Simulation summary

Task: estimate the MACE-MPA-0 (machine-learned potential) result for SrMgTl2Cl6 [R-3].
Answer: volume of the unit cell (hexagonal axes, Z = 3) 902.0 Å³ and volume per atom 30.07 Å³

Task: estimate the MACE-MPA-0+D3(BJ) (machine-learned potential) result for HgZn3S4 [P-43m].
Answer: unit cell volume 167.8 Å³, number of atoms in the cell 8 and volume per atom 20.98 Å³

Task: estimate the r2SCANh result for Ca5V3O13 [P63/m].
Answer: conventional cell volume 578.3 Å³ and number of atoms in the cell 42

Q: What does r2SCAN give for Sc17Ir6MoO36 [P1]?
A: The unit-cell volume is 703.8 Å³ and the number of atoms in the cell is 60.

Task: estimate the SevenNet-0 (machine-learned potential) result for CaMgZn2Al2 [P-3m1].
Answer: unit-cell volume 120.8 Å³ and number of formula units Z 1

Q: What does PET-OMAD-S (machine-learned potential) give for Zn2SSe [P3m1]?
A: The unit-cell volume is 83.06 Å³, the number of atoms in the cell is 4 and the volume per atom is 20.77 Å³.

Task: estimate the PET-OMat-S (machine-learned potential) result for ScAlTe2H2 [Pmm2] (remark: doubtful: it relaxed to a cell whose proportions differ from the given one's by over 8%).
Answer: unit cell volume 108.2 Å³, number of atoms in the cell 6 and volume per atom 18.03 Å³

Q: What does PET-MAD-S 1.6 (machine-learned potential) give for InGaAl8Sb10 [Cm]?
A: The conventional cell volume is 1199 Å³ and the number of formula units Z is 2.